Calculated properties

Formula  Symmetry  Method  Result
trigonal BiGa₄AsTe₄  P3m1, trigonal  HSE06 hybrid DFT  theoretical electronic band gap 0.5 eV
tetragonal TiTaNb₂C₄  I-4m2, tetragonal  DFT (PBEsol)  atomic volume 11 A^3/atom
ThTa2O7  C2/m  r2SCAN meta-GGA  density ρ 9.37 g/cm³; E_compound − E_competing phases -18 meV/atom; cohesive energy per atom 7.61 eV atom⁻¹
monoclinic TiNb  P2₁/m, monoclinic  r2SCAN meta-GGA  magnetization M 0.0 μB/atom